Calculated properties

HSE06 predicts that a random alloy of Mg0.35Zn0.65WO4 in P2/c has an energy of the lowest conduction band near the k-point (0.26, 0.36, −0.25) above the valence-band top of 4.82 eV, an energy gap to the conduction band edge at the Γ point of 4.95 eV and an energy of the lowest conduction band near the k-point (0.4, 0.29, 0.11) above the valence-band top of 4.96 eV. HSE06 predicts that a random solid solution of GaSb$_{1-x}$P$_x$ (x = 0.244) in F$\bar{4}$3m, cubic has a L-valley energy gap measured from the VBM of 1.18 eV, an energy of the lowest conduction band near the k-point (0.35, 0.35, 0.35) above the valence-band top of 1.33 eV and an energy of the lowest conduction band near the k-point (0.85, 0, 0) above the valence-band top of 1.43 eV.